r²SCAN predicts that monoclinic C2FeSc2 (C2/m) has an incompressibility of 122 GPa.

r²SCAN predicts that orthorhombic B2NbTi (Amm2) has an incompressibility of 244 GPa.

SevenNet-l3i5 (machine-learned potential) predicts that tetragonal AsPaTe (P4/nmm) has an incompressibility of 70 GPa.

r²SCAN predicts that Sc3Au2Al4 (C2/m) has an incompressibility of 93 GPa.

r2SCAN+rVV10 predicts that C9H10AsNO4 (P-1) has an incompressibility of 15 GPa.

BLYP gives orthorhombic barium manganese fluoride (Cmc21) an incompressibility of 51 GPa.

r²SCAN predicts that trigonal AgKO4Y2 (P-3m1) has an incompressibility of 98 GPa.

r2SCAN+rVV10 gives monoclinic C9H17NO6 (P21) an incompressibility of 22 GPa.

r²SCAN predicts that tetragonal CoFeSi2Y (I-4m2) has an incompressibility of 122 GPa.

r²SCAN gives U4Ru7B6 (Im-3m) an incompressibility of 221 GPa.

r2SCAN+U gives Ba3ScMo2O9 (Cm) an incompressibility of 157 GPa.

r2SCAN+rVV10 predicts that MgRu2O6 (Pbcn) has an incompressibility of 175 GPa.

PBEsol predicts that Ca2Sc3O6 (C2/m) has an incompressibility of 133 GPa.

PET-OMat-S (machine-learned potential) predicts that tetragonal AlCuTi2 (P4/mmm) (remark: doubtful: the cell is unstable against strain in DFT) has an incompressibility of 115 GPa.

PET-OMAD-S (machine-learned potential) gives orthorhombic Ge2MoSi2W (Cmmm) an incompressibility of 195 GPa.

r2SCAN+rVV10 gives monoclinic KC4ON3H2 (P21/c) an incompressibility of 21 GPa.

r2SCAN+D3, Reuss's bound, as under hydrostatic pressure predicts that orthorhombic C2CeNi (Amm2) has an incompressibility of 140 GPa.

r²SCAN predicts that orthorhombic AuCZr2 (Cmcm) has an incompressibility of 165 GPa.

r2SCAN+U predicts that Cs2MnF5 (P4/mmm) has an incompressibility of 23 GPa.

r²SCAN predicts that cubic HfMnRhRu (F-43m) has an incompressibility of 191 GPa.

r²SCAN predicts that cubic Ag3Cd (Pm-3m) has an incompressibility of 96 GPa.

r2SCAN+rVV10 gives CrVO4-type thallium(III) phosphate an incompressibility of 77 GPa.

r2SCAN+rVV10 gives triclinic C18H20N2Se2 (P-1) an incompressibility of 12 GPa.

PBEsol predicts that Cs4Au2Cu2TeSe2S (P1) (remark: doubtful: it relaxed to a cell whose proportions differ from the given one's by over 8%) has an incompressibility of 15 GPa.